Ca2CoPt3Ge4 (P-4m2, #115) | r2SCAN meta-GGA | bulk modulus: 114 GPa
phosphophyllite (Zn2Fe(PO4)2·4H2O) | r²SCAN+U shifted to the HSE06 gap | refractive index at long wavelengths: 1.62 | electronic permittivity: 2.63 | refractive index at 589 nm: 1.63 | birefringence at long wavelengths: 0.033 | birefringence at 589 nm: 0.033 | Abbe number: 62 [lab value: refractive index 1.595 (phosphophyllite, at 589 nm, least principal value), size of the birefringence 0.021 (phosphophyllite, at 589 nm)]
CoPd5 (Cmmm, #65) | PBEsol+DMFT | largest lasting moment of a d shell in the paramagnet: 1.916 μB | largest instantaneous moment of a d shell: 2.011 μB
AuZn(110)/NbGa3(112) stack | r²SCAN+rVV10 | work of separation: 2.36 J/m² | shortest distance across: 2.58 Å | contact potential: 0.64 eV
AgNiO2, (001) film, about 7 Å thick (on the ordered crystal's own axes) | DFT (PBEsol) | density of states within about 0.2 eV of the Fermi level: 0.312 states/eV per atom | spin polarisation near the Fermi level: 23.40 % | largest spin moment on one atom: 0.664 μB
Ta4Fe5Zn (P4/mmm, #123) | r2SCAN meta-GGA | log moment slope with log volume: 2.40 | hydrostatic bulk modulus: 189 GPa
Sr3MnBr8 (C222, #21) | r²SCAN+U+rVV10 | electron effective mass: 0.77 m_e
YScMn2Si2C (Cm, #8) | r²SCAN+SOC | magnetic anisotropy constant: 0.13 MJ/m³ | magnetic anisotropy energy: 0.045 meV per magnetic atom
CdS2O3·2H2O (P2_1/c, #14) | r²SCAN+rVV10 | elastic constant (C46): 0.8 GPa
Zr3Ni2PtZn3 (P-62m, #189) | r2SCAN meta-GGA | unscreened plasma energy of free electrons: 3.76 eV | least unscreened plasma energy over polarisations: 3.18 eV | lowest plasmon: 14.46 eV | sunlight absorbed by an opaque piece: 42 % | daylight through a 10 nm film: 17 % | width of hyperbolic range: 0.00 eV
a-SiAlON (27.1 at.% Si, 10 at.% Al, 50.3 at.% O and 12.6 at.% N) | r²SCAN+rVV10 (remark: a learned potential made the glass; this method failed its lab check; its conductivities tend to be low) | Allen-Feldman thermal conductivity at 300 K: 1.05 W/(m K) | thermal diffusivity at 300 K: 0.546 mm²/s
Cs4Au2PSb (Amm2, #38) | HSE06 hybrid DFT | theoretical smallest direct gap: 1.733 eV